Computed values

| crystal | symmetry | case | experimental value | method | harmonic phonon heat capacity at 298 K calculated with a machine-learned potential [J/(mol K)] |
|---|---|---|---|---|---|
| Li2Al2SeSCl4 | C2 | - | - | a learned potential, harmonic, at constant volume, on a structure that the potential relaxed and DFT didn't | 217 |
| LiLaTi2O6 | R3 | - | - | a learned potential, harmonic, at constant volume, on a structure that the potential relaxed and DFT didn't | 193 |
| Sr2Pt2Al | #71 | - | - | a learned potential, harmonic, at constant volume, on a structure that the potential relaxed and DFT didn't | 119.5 |
| SrZn2Sb2 | P-3m1 | element: Sr | - | a learned potential, harmonic, at constant volume, on a structure that the potential relaxed and DFT didn't | 121.0 |
| Li6ZnTe4 | P63mc | - | - | a learned potential, harmonic, at constant volume, on a structure that the potential relaxed and DFT didn't | 254 |
| Na3BeF5 | #129 | - | - | a learned potential, harmonic, at constant volume, on a structure that the potential relaxed and DFT didn't | 182.7 |
| Tl2Cd2Te3 | #36 | - | - | PET-MAD, harmonic, at constant volume, on a structure that the potential relaxed and DFT didn't | 172.2 |
| CsTe4 | #14 | - | - | a learned potential, harmonic, at constant volume, on a structure that the potential relaxed and DFT didn't | 122.5 |
| CaSO4 | #141 | - | CaSO4 (Cmcm): heat capacity 99.7 J/(mol K) (298.15 K) | a learned potential, harmonic, at constant volume, on a structure that the potential relaxed and DFT didn't | 96.0 |
| LaNiHg2 | #63 | - | - | a learned potential, harmonic, at constant volume, on a structure that the potential relaxed and DFT didn't | 97.6 |
| orthorhombic TiNiSi | Pnma | - | - | a learned potential, harmonic, at constant volume, on a structure that the potential relaxed and DFT didn't | 64.2 |
| Gd2IrPtH4 | #38 | element: H | - | a learned potential, harmonic, at constant volume, on a structure that the potential relaxed and DFT didn't | 113.6 |
| Zr6MoSb2 | P-62m | - | - | a learned potential, harmonic, at constant volume, on a structure that the potential relaxed and DFT didn't | 215.1 |
| CsSrAs | P4/nmm | element: Sr | - | a learned potential, harmonic, at constant volume, on a structure that the potential relaxed and DFT didn't | 73.2 |
| Ba(SCN)2 | #12 | - | - | a learned potential, harmonic, at constant volume, on a structure that the potential relaxed and DFT didn't | 132.3 |
| chalcopyrite AgGaS2 | I-42d | - | heat capacity 97.6 J/(mol K) (292 K) | a learned potential, harmonic, at constant volume, on a structure that the potential relaxed and DFT didn't | 90.0 |
| KSiB5 | #62 | - | - | a learned potential, harmonic, at constant volume, on a structure that the potential relaxed and DFT didn't | 105.0 |
| Na2SrSnS4 | Fmm2 | - | - | a learned potential, harmonic, at constant volume, on a structure that the potential relaxed and DFT didn't | 184.8 |
| Ta3Mo3BeSn2 | #189 | element: Sn | - | a learned potential, harmonic, at constant volume, on a structure that the potential relaxed and DFT didn't | 202.5 |
| Cs2B4O7 | #43 | - | - | a learned potential, harmonic, at constant volume, on a structure that the potential relaxed and DFT didn't | 182 |
| BaReO3Cl3 | Cm | - | - | a learned potential, harmonic, at constant volume, on a structure that the potential relaxed and DFT didn't | 167.2 |
| Sr3AsCl3 | Pm-3m | element: Sr | - | a learned potential, harmonic, at constant volume, on a structure that the potential relaxed and DFT didn't | 168.7 |
| Sr2Cu2Br | P-6m2 | - | - | PET-MAD, harmonic, at constant volume, on a structure that the potential relaxed and DFT didn't | 121.5 |
| GdScWO6 | #150 | - | - | a learned potential, harmonic, at constant volume, on a structure that the potential relaxed and DFT didn't | 169.2 |
| BaMgS2 | #36 | - | - | a learned potential, harmonic, at constant volume, on a structure that the potential relaxed and DFT didn't | 91.2 |
| NaAg2As2 | #139 | element: Na | - | PET-MAD, harmonic, at constant volume, on a structure that the potential relaxed and DFT didn't | 121.0 |
| IrBe2Zn | #225 | element: Zn | - | a learned potential, harmonic, at constant volume, on a structure that the potential relaxed and DFT didn't | 84.0 |
| CuS | #166 | - | CuS (covellite, P63/mmc): heat capacity 47.82 J/(mol K) (298 K) | PET-MAD, harmonic, at constant volume, on a structure that the potential relaxed and DFT didn't | 45.2 |
| InAlSnCl6 | #33 | - | - | a learned potential, harmonic, at constant volume, on a structure that the potential relaxed and DFT didn't | 208.8 |
| NbPdAu2 | Pmmn | element: Au | - | a learned potential, harmonic, at constant volume, on a structure that the potential relaxed and DFT didn't | 96.0 |
| ThPaPt2 | #14 | - | - | PET-MAD, harmonic, at constant volume, on a structure that the potential relaxed and DFT didn't | 98.0 |
| Zr2As3Se | #99 | - | - | a learned potential, harmonic, at constant volume, on a structure that the potential relaxed and DFT didn't | 141.0 |